crystal  space group  method  ε_∞ (r2SCAN)
ZnIn2SnO6  R3  r2SCAN  4.35
CuSbS3  R-3, rhombohedral  r2SCAN  11.82